Crystal, Space group, Case, Functional, Remark, Result, lab value
Bi2SnNi, P3m1, -, PBEsol, -, "near-Fermi-level density of states (DOS, window half-width ≈ 0.4 eV) 0.591 states/eV per atom", -
CuYLaSi3, Fmmm, -, r2SCAN, -, La 5d partial density of states at the Fermi level per eV per La atom 0.61; La 4f partial density of states at the Fermi level per eV per La atom 0.051; Y 4d partial density of states at the Fermi level per eV per Y atom 0.55; Cu 3d partial density of states at the Fermi level per eV per Cu atom 0.066; Si 3p partial density of states at the Fermi level per eV per Si atom 0.095, -
TaNiSi, R-3m, -, PBEsol, -, "near-Fermi-level density of states (DOS, window half-width ≈ 0.4 eV) 0.542 states/eV per atom", -
PaThC2, R-3m, -, r2SCAN+rVV10, -, volume per atom 17.7 A^3/atom, -
CrLaO4, P2_1/c, -, r2SCAN+U and HSE06, -, band center of the strongest IR absorption 710 1/cm; infrared intensity IIR of the strongest IR-active phonon 1255 km/mol; IR intensity summed over all modes 5726 km/mol; highest LO frequency of the IR-active modes 940 1/cm, -
WGaInO6, P-31c, at 300 K, r2SCAN, -, κL along a in a single 100 nm grain 4.3 W/m·K; intragrain lattice thermal conductivity along b for a grain size of 100 nm 4.3 W/m·K; phonon thermal conductivity in the c direction inside one 100 nm grain 3.6 W/m·K, -
InTa2C, R3m, on the lattice of Hf2InC, PBEsol, -, lowest ω_opt(Γ) (< 0 if imaginary) 57.66 1/cm, -
CrScBi2O6, P2_1/c, -, r2SCAN+U, -, VB1–VB2 splitting in the spin channel of the VBM 0.15 eV, -
MnK4Br6, R-3c, at 300 K, r2SCAN+U+rVV10, -, cubic anharmonic force as a percentage of the harmonic force at classical thermal displacements 29; percentage of the inverse lifetime of heat-carrying phonons due to four-phonon collisions 12; percentage contribution of tunneling to thermal conductivity 38, -
InO3H3, R-3, -, r2SCAN, -, bulk modulus 79 GPa, InO3H3 (Im-3): bulk modulus = 99 GPa
InAu6Sc, C2/m, -, HSE06, -, calculated energy gap 0.00 eV, -
IrMn2O4, P2/m, -, LDA, -, magnetic moment per atom 1.27 Bohr magnetons per atom, -
NpO2F2, R-3m, -, r2SCAN+rVV10, -, 2p-projected electron count per F site in the occupied bands 5.5; barycentre of the filled part of the F 2p band referenced to the valence band edge Ev -4.18 eV, -
TaScS4, P2/m, -, r2SCAN+rVV10, -, heat of formation -1.53 eV per atom, -
HfGeO4, I4_1/a, +1.2% biaxial strain in the (110) plane, PBEsol, -, photon energy at which the absorption coefficient reaches 10 μm⁻¹ 4.577 eV; reflectivity R(λ = 589 nm) 14.70 %; n at 589 nm 2.243; optical constant k at λ = 589 nm 0.000; n at 193 nm 2.929; optical constant k at λ = 193 nm 0.865, -
Ni2Pt9CuZn3Al, P4/mmm, (101) surface, r2SCAN, "on the NiPt5ZnAl side of (101), O next to Al, H to Pt", r2SCAN H2O* dissociation barrier 0.53 eV; r²SCAN transition state energy for dissociative chemisorption of H2O -0.17 eV, -
TaSiGe, P3_212, -, HSE06, -, calculated energy gap 0.00 eV, "TaSiGe (phase not stated): band gap = 0 eV (metallic, no gap)"
RbBCl3, Pnnm, -, r2SCAN+rVV10, -, hull distance 16 meV/atom; cohesive energy Ec 3.82 eV per atom; volumetric mass density 2.78 g/cm3, -
IrLa8Se4S3, R-3m, -, r2SCAN+rVV10, "metallic, and in good metals electrons carry most of the heat", B/G ratio 2.04; longitudinal wave velocity 4.35 km/s; transverse sound velocity 2.37 km/s; vm 2.64 km/s; Debye temperature θD 262 K; theoretical minimum κL 0.56 W/m·K, -
TaBa2O4, I4/mmm, at 4 GPa, HSE06, -, calculated energy gap 0.00 eV, -
Y3O4Cl, Cmcm, -, r2SCAN, -, volume per atom 17.0 A^3/atom, -
"largely disordered AlCd gate electrode on a-ZrO2, with 2 O/nm² at the interface", -, -, r2SCAN, a learned potential made the glass, work function Φ of the detached electrode 4.556 eV; W_sep (unrelaxed) 2.194 J/m2, -
CuZn(110)/β-gallia-type Ga2O3(100) interface, -, -, r2SCAN+rVV10 with HSE06 band edges, -, ΦBn 0.55 eV, -
P4/nmm BaZrN2(001) on Pm-3m Na3OCl(100), -, -, r2SCAN+rVV10, -, ideal work of separation (W_sep) 0.682 J/m2; minimum interfacial distance 2.50 angstrom; dipole-induced potential shift at the interface -0.762 eV, -